optPBE-vdW run on orthorhombic InAl2B2N5 (Imm2) finished: conventional cell volume (20 atoms) = 188.7 Å³, volume per atom = 9.435 Å³
MACE-MPA-0 (machine-learned potential) run on rhombohedral BeZnSeTe (R3m) finished: unit cell volume (hexagonal axes) = 279.1 Å³, number of atoms in the cell = 12
PBEsol run on Cd2HgS2Se (Imm2) finished: unit cell volume (Z = 2) = 312.1 Å³, volume per atom = 26.01 Å³
r²SCAN run on La3ScNi4 (Pm) finished: cell volume = 166.6 Å³, number of formula units Z = 1
PBEsol+D3 run on rhombohedral Ga2SeS (R3m) finished: cell volume V (hexagonal axes) = 270.2 Å³, number of formula units Z = 3, volume per atom = 22.52 Å³
r²SCAN+rVV10 run on tetragonal aluminum monotelluride (I4/mmm) finished: unit-cell volume = 198.6 Å³, number of formula units Z = 4
r²SCAN run on orthorhombic osmium sesquisilicide (Pbcn) finished: cell volume V = 560.4 Å³, number of formula units Z = 8
PET-OMAD-S (machine-learned potential) run on monoclinic Ag6STeI2 (C2) finished: unit cell volume = 496.9 Å³, number of formula units Z = 2
SCAN run on tetragonal MoCuAl4 (I4/mmm) finished: volume of the unit cell (12 atoms) = 207.8 Å³, volume per atom = 17.32 Å³
r²SCAN run on cubic PrPd3Te4 (Pm-3n) finished: cell volume (16 atoms) = 430.6 Å³
PBEsol run on MgZr3Ir2NiGa2 (Amm2) finished: conventional cell volume (18 atoms) = 301.6 Å³, volume per atom = 16.76 Å³
MACE-MPA-0+D3(BJ) (machine-learned potential) run on orthorhombic Cd3ZnS2Se2 (Cmm2) finished: unit cell volume = 405.9 Å³, number of formula units Z = 2, volume per atom = 25.37 Å³
r²SCAN+rVV10 run on 6R-tantalum(IV) sulfide finished: unit cell volume (hexagonal axes, 18 atoms) = 348.3 Å³, volume per atom = 19.35 Å³
PBEsol run on B2 CoFe finished: unit cell volume (2 atoms) = 21.95 Å³
r²SCAN run on tetragonal MgPd9TlPb (I4mm) finished: unit cell volume (24 atoms) = 389.3 Å³, volume per atom = 16.22 Å³
r²SCAN run on orthorhombic Pb3ZrTiRuO9 (Amm2) finished: unit cell volume (Z = 2) = 395.1 Å³
WC run on hexagonal lithium zinc arsenide (P63mc) finished: volume of the conventional unit cell = 98.68 Å³, number of atoms in the cell = 6
WC run on cubic GeHfO3 (Pm-3m) finished: unit cell volume (Z = 1) = 67.54 Å³
r²SCAN run on NaCaOF (P4/mmm) finished: conventional cell volume = 52.56 Å³, number of formula units Z = 1, volume per atom = 13.14 Å³
r²SCAN+rVV10 run on rhombohedral Na2TiBr6 (R-3) finished: unit cell volume (hexagonal axes) = 760.3 Å³, number of formula units Z = 3
r²SCAN+U run on monoclinic Ni2Mn5O12 (P2/m) finished: unit cell volume = 204.8 Å³, number of atoms in the cell = 19
r²SCAN+D3(BJ) run on rhombohedral Sb4S3 (R-3m) finished: cell volume (hexagonal axes) = 1101 Å³, number of formula units Z = 6
PET-OMAD-S (machine-learned potential) run on orthorhombic In6NSb5 (Pmm2) finished: unit cell volume (12 atoms) = 366.4 Å³, volume per atom = 30.53 Å³
SevenNet-l3i5 (machine-learned potential) run on rhombohedral Bi2MnFeO6 (R3) finished: unit-cell volume (hexagonal axes, 30 atoms) = 388.9 Å³
vdW-DF-cx run on tetragonal CaIrSi3 (I4mm) finished: volume of the conventional unit cell (10 atoms) = 174.4 Å³
r²SCAN+rVV10 run on AlSi4C4N (Pmn21) finished: cell volume = 413.2 Å³, number of atoms in the cell = 40, volume per atom = 10.33 Å³
MACE-MPA-0 (machine-learned potential) run on hexagonal LaNi4Cu (P-6m2) finished: unit cell volume (Z = 1) = 88.12 Å³
PET-OMat-S (machine-learned potential) run on tetragonal Y2HfGa5 (I4mm) finished: volume of the conventional unit cell = 322.2 Å³, number of formula units Z = 2
PW91 run on α-zirconium (P63/mmc) finished: conventional cell volume = 46.68 Å³, number of atoms in the cell = 2, volume per atom = 23.34 Å³
PBEsol run on gamma-titanium aluminide (P4/mmm) finished: cell volume V = 31.55 Å³, number of formula units Z = 1, volume per atom = 15.78 Å³
r²SCAN+rVV10 run on α-As2Te3 (C2/m) finished: cell volume = 585.8 Å³, number of atoms in the cell = 20
r²SCAN+rVV10 run on Rb3AgS2 (R-3c) finished: cell volume (hexagonal axes, 36 atoms) = 1259 Å³, volume per atom = 34.97 Å³